Calculated properties

At the DFT-r2SCAN level, orthorhombic tungsten molybdenum aluminum silicide W2MoAl2Si4 in #21 shows a unit-cell volume of 250.4 Å³ and a number of atoms in the cell of 18.